Computed values

Crystal, Space group, Functional, Result
CrSbTe, P213, r²SCAN+rVV10, volume of the unit cell (Z = 4) 292.3 Å³
CaBi2TeSe3, Pm, r²SCAN, unit-cell volume (Z = 2) 427.1 Å³